Calculated properties

According to r2SCAN, NaZnBi (P4/nmm) has a total magnetic moment of 0.00 μB/formula unit.
According to HSE06+D3, SrIn₂Se₄ (R-3m) has a magnetic moment of 0.00 μB/formula unit.
According to r²SCAN+rVV10, Y₃Ag (Pnma) has a magnetic moment of 0.00 μB per formula unit.
At the r²SCAN+rVV10 level, Cd₃Sn (Pm-3m) shows a magnetic moment of 0.00 μB per formula unit.
At the PBEsol level, KYCoO₃ (Imm2) (remark: another spin order may be lower) shows a magnetic moment of 1.00 μB/formula unit.
At the r2SCAN level, Ti3Rh5 (Pbam) shows a net moment of 0.00 μB/formula unit.
According to r2SCAN, U₃Fe₄Ge₄ (Immm) has a magnetic moment per formula unit of 2.34 μB.
At the r²SCAN+rVV10 level, Ge4Te3I2 (Cm) shows a total magnetic moment of 0.00 μB per formula unit.
At the r²SCAN+U level, ilmenite NiTiO₃ (R-3) shows a magnetic moment of 0.00 μB per formula unit.
According to HSE06, In₄MnPd₅ (P4/mmm) (remark: not the ground state) has a total magnetic moment of 4.80 μB/formula unit.
According to r²SCAN+U, Cu₆FeO₈ (Fm-3m) (remark: the magnetic order is undecided) has a net moment per formula unit of 4.00 μB.
According to PBEsol, Ag2CoAlS4 (C2) (remark: another spin order may be lower) has a magnetic moment of 2.83 μB per formula unit.
According to r²SCAN+rVV10, Tl₂NpGeS₄ (P2/m) has a magnetic moment of 0.00 μB/formula unit.
According to PBE, K₂SeO₃ (P6₃) has a net moment of 0.00 μB/formula unit.
According to r2SCAN, TiPtAl₂ (Fm-3m) (remark: another spin order may be lower) has a total spin moment of 2.24 μB per formula unit.
According to r2SCAN, MgPb₅ (C2/m) has a total spin moment per formula unit of 0.00 μB.